First-principles data

1. HfZrC2 (P4/mmm): GGA-PBE cell volume 51.19 Å³, number of formula units Z 1
2. ScV₂Ge (#86): r²SCAN volume of the unit cell (Z = 8) 543.0 Å³
3. CaNi₃ (#166): r²SCAN unit-cell volume (hexagonal axes, 36 atoms) 511.0 Å³
4. NbSe2 (Cmcm): r2SCAN+D3(BJ) unit cell volume (Z = 4) 266.7 Å³
5. Co₂InGe₂ (#164): SevenNet-l3i5 (machine-learned potential) unit cell volume 78.43 Å³, number of formula units Z 1, volume per atom 15.69 Å³
6. C16H12Br2N4O2 (P-1): r2SCAN+rVV10 unit-cell volume (72 atoms) 783.4 Å³, volume per atom 10.88 Å³
7. rock salt caesium hydride: PBE+D3(BJ) unit cell volume 257.8 Å³, number of formula units Z 4
8. Cu₁₂GaGe₃ (#42): GGA-PBEsol unit-cell volume 786.9 Å³, number of atoms in the cell 64, volume per atom 12.30 Å³
9. Pb4SnS3Te2 (Imm2): r²SCAN (remark: doubtful: the cells may differ in a second way, such as a distortion that only some of them made, so their differences needn't come from the stated change) unit-cell volume 591.5 Å³, number of atoms in the cell 20
10. LaInCdTeSe2 (Pm): PET-OMAD-S (machine-learned potential) unit-cell volume (12 atoms) 375.1 Å³
11. B3 aluminium antimonide: r²SCAN conventional cell volume (8 atoms) 235.8 Å³
12. Ba₂SrUO₆ (#225): HSE volume of the unit cell 702.4 Å³, number of atoms in the cell 40